First-principles data

revTPSS run on intermetallic Nb₃Mo₃Al₂ [R32, no. 155] finished: magnetic moment = 0.00 μB/formula unit
r²SCAN run on scandium tantalum carbide (ScTa₄C₄) [I4/m, no. 87] finished: magnetic moment = 0.00 μB/formula unit